Calculated properties

Calculations on Al2 C2 Cr1 Ta3 in P3m1, #156 with r²SCAN yield a local magnetic moment on Cr of 2.01 μ_B.
Calculations on a neutral N vacancy in CaMg2N2 in P-3m1 (N-rich) with r²SCAN yield an E_form of 4.77 eV.
With r²SCAN, we obtain for Cl3 I1 O8 Rb4 in Imm2, #44 a largest O–ligand distance in the first coordination shell of 1.869 Å.
With r²SCAN+rVV10, we obtain for S3 Sn4 Te1 in Pm, #6 a formation enthalpy of -0.43 eV/atom.
With r²SCAN+rVV10, we obtain for La2Pd2Te in P4/mbm a Vzz(La) of -6.59 ×10²¹ V/m², a quadrupole asymmetry parameter for lanthanum of 0.58, a magnitude of the La quadrupole coupling constant of 32.8 MHz, a maximum lanthanum nuclear quadrupole resonance (NQR) frequency of 6.79 MHz, a Vzz(Pd) of 8.87 ×10²¹ V/m² and a quadrupole asymmetry parameter for palladium of 0.38.
Calculations on Ag6 Ca1 Ge2 in P4/mmm, #123 with HSEsol+SOC yield an electronic DOS in a window of about ±0.2 eV centered on the Fermi energy of 0.210 states/eV per atom.
Calculations on Ru2Ge in Pnma with r²SCAN yield a Ru 4d orbital occupancy per atom of 7.3, a centroid of the occupied Ru 4d PDOS (EF = 0) of -2.64 eV, a Ge 4s orbital occupancy per atom of 1.3, a centroid of the occupied Ge 4s PDOS (EF = 0) of -9.83 eV, a Ge 4p orbital occupancy per atom of 2.6 and a centroid of the occupied Ge 4p PDOS (EF = 0) of -4.47 eV.
With r²SCAN+rVV10 shifted to the HSE06 gap, we obtain for Bi2 Mn1 Na3 Se6 in P-1, #2 a refractive index (589 nm, nearly ⊥ ab plane) of 2.91, a refractive index at 589 nm in a direction 30° from the b axis of 3.46 and a refractive index n at 59° from [100] (λ = 589 nm) of 3.62.